Calculated properties

Compound; Symmetry; Method; Result
CuPt2Se4; Fd-3m, No. 227; DFT (r2SCAN); "volume of the conventional unit cell 1151 Å³; number of formula units Z 8; volume per atom 20.56 Å³"
CuBOSe; Cc, No. 9; DFT-PBEsol; "unit cell volume 203.7 Å³; number of formula units Z 4; volume per atom 12.73 Å³"
SnPbTi2O6; I4mm, No. 107; hybrid DFT (HSE06); unit cell volume (20 atoms) 270.4 Å³
KCaF3; Pnma; DFT-PBE; unit cell volume (20 atoms) 345.8 Å³
Na3LiH4Se4; P1, No. 1; DFT (r2SCAN); cell volume (12 atoms) 278.1 Å³
KBiS2; R-3m; DFT (r2SCAN); "conventional cell volume (hexagonal axes) 327.7 Å³; number of formula units Z 3; volume per atom 27.31 Å³"
BiSbTe3; C2/m; PBE+D3(BJ); "cell volume V 651.2 Å³; number of formula units Z 4"
Hf2PbC; R-3m; DFT (r2SCAN); "volume of the conventional unit cell (hexagonal axes) 217.4 Å³; number of formula units Z 3; volume per atom 18.12 Å³"